Simulation summary

Formula; Symmetry; Case; Theory; Result
La2In3Ga; Pmm2; -; DFT (r2SCAN); product of resistivity and electron mean free path along the least favourable axis 29.3 ×10⁻¹⁶ Ω m²
MgBe2Te3; Cc; at 300 K; r²SCAN+rVV10; "intragrain lattice thermal conductivity along a for a grain size of 100 nm 7.2 W/mK; lattice thermal conductivity along the b axis within a single 100 nm grain 6.3 W/mK; c-axis κph within one 100 nm crystallite 7.2 W/mK"
HoB2; P6/mmm; (10-10) surface, ending in B over B and, on the other side, ending in Ho over B; DFT (r2SCAN); "mean E_surf 2.62 J m-2; tensile surface stress averaged over both faces and all in-plane directions 1.6 N/m"
scheelite strontium tungsten oxide; I41/a; -; revPBE; high-frequency dielectric constant 3.32